Computed values

Within r2SCAN, the (111) face of Nd3AlC (space group #221) is found to have a surface energy σ of 1.08 J/m^2. Within r2SCAN, the (11-20) face of potassium tantalate (space group #148) (d_slab = 5.4 Å) is found to have a surface energy σ of 0.55 J/m^2. Within r2SCAN, the (110) surface of La5Si3N9 (space group Cmce) (ending in half a plane of La4N4 over La) is found to have a surface energy σ of 1.49 J/m^2. The (331) face of Ti4Zn2O (space group #227) was studied in r2SCAN, where its surface energy σ equals 2.03 J/m^2. The (011) face of RhPdAuIn2 (space group #38) was studied in r2SCAN+rVV10, where its surface energy σ equals 1.46 J/m^2. The (331) face of Mg3ZnS4 (space group #215) was studied in r2SCAN, where its surface energy σ equals 0.82 J/m^2. Within r2SCAN, the (0001) face of Fe2Ni (space group #164) is found to have a surface energy σ of 2.21 J/m^2. Within r2SCAN, the (31-2) surface of Mn4ScN5 (space group C2/m) is found to have a surface energy σ of 0.92 J/m^2. Within r2SCAN, the (101) face of Lu2MoO6 (space group #121) (terminated by LuO over O) is found to have a surface energy σ of 0.95 J/m^2. The (001) surface of LaCuZr2N4 (space group Cmcm) (ending in half a plane of LaCuN over N) was studied in r2SCAN, where its surface energy σ equals 1.48 J/m^2. The (110) surface of Ca2Pd3 (space group Cmce) (7.0 Å film) was studied in MS-PBEl (remark: doubtful: it includes the strain energy of another functional's geometry), where its surface energy σ equals 1.15 J/m^2. The (211) face of spinel CuInSnS4 (space group #74) was studied in r2SCAN, where its surface energy σ equals 0.50 J/m^2. The (001) face of Pt2CuAl (space group #123) (terminated by half a plane of Pt over CuAl) was studied in r2SCAN, where its surface energy σ equals 2.20 J/m^2. The (100) face of Mg10Ni3O16 (space group #12) (spin polarisation off) was studied in r2SCAN, where its surface energy σ equals 2.02 J/m^2. Within r2SCAN, the (103) face of BeAl2S4 (space group #121) is found to have a surface energy σ of 0.62 J/m^2. The (100) surface of Ag2GaBO4 (space group I-4) (12.1 Å film) was studied in HSE06, where its surface energy σ equals 1.10 J/m^2. Within HSE06, the (100) surface of HfZr2Ga2 (space group P4/mbm) (7.2 Å film) (remark: doubtful: it includes the strain energy of another functional's geometry) is found to have a surface energy σ of 2.22 J/m^2. Within r2SCAN+rVV10, the (100) face of Ag3TaTe4 (space group #215) (remark: may be polar) is found to have a surface energy σ of 0.49 J/m^2. Within r2SCAN+D3(BJ)-ATM, the (001) face of Cs2VF4 (space group #139) (d_slab = 21.9 Å) (remark: not the ground state) is found to have a surface energy σ of 0.18 J/m^2. The (311) face of Nd4MgIr (space group #216) was studied in r2SCAN, where its surface energy σ equals 1.02 J/m^2. Within r2SCAN, the (0001) face of Cu4Ti11S24 (space group #148) is found to have a surface energy σ of 0.27 J/m^2. Within r2SCAN, the (221) surface of Hf3Al (space group Pm-3m) is found to have a surface energy σ of 2.07 J/m^2. Within PBEsol, the (213) face of La4NiBi2 (space group #122) (spin polarisation off) is found to have a surface energy σ of 0.87 J/m^2. Within HSE12s, the (10-10) face of V5Cr (space group #194) (d_slab = 8.5 Å) (remark: doubtful: it includes the strain energy of another functional's geometry) is found to have a surface energy σ of 2.94 J/m^2. The (010) face of C6H12ClCuNO5 (space group #9) (terminated by H over Cl, O, CuCH2, H, OH, N, O, C, C and C2H2) was studied in r2SCAN+rVV10, where its surface energy σ equals 0.19 J/m^2. Within HSEsol, the (111) face of Ni2As (space group #225) (d_slab = 6.2 Å) (remark: doubtful: it includes the strain energy of another functional's geometry) is found to have a surface energy σ of 0.63 J/m^2. Within r2SCAN, the (101) face of Sr2LuTaS6 (space group #14) is found to have a surface energy σ of 0.51 J/m^2. The (110) face of CsK4H5 (space group #12) (d_slab = 11.5 Å) was studied in PBEsol, where its surface energy σ equals 0.31 J/m^2. The (100) face of MgNiIn4 (space group #140) (spin polarisation off) was studied in r2SCAN+rVV10, where its surface energy σ equals 0.82 J/m^2. The (331) face of Y2Ir (space group #225) was studied in r2SCAN, where its surface energy σ equals 1.05 J/m^2. The (103) surface of K2Na7Sb3 (space group I4/mmm) was studied in r2SCAN (remark: may be polar), where its surface energy σ equals 0.44 J/m^2. Within r2SCAN, the (20-21) surface of SrIn2As2 (space group P63/mmc) is found to have a surface energy σ of 0.72 J/m^2.